compound & symmetry & method & result \\
\hline
tetragonal CaNb$_2$Al$_4$ & I4/mmm, No. 139 & r²SCAN & elastic constant (C11) 179 GPa; elastic constant (C12) 74.5 GPa; elastic constant (C13) 68.3 GPa; elastic constant (C33) 138 GPa; elastic constant (C44) 70.5 GPa; elastic constant (C66) 101 GPa \\
monoclinic AgZnPO$_4$ & P2$_1$, No. 4 & r²SCAN & energy above hull 9 meV/atom; cohesive energy 4.52 eV/atom; density 4.81 g/cm³ \\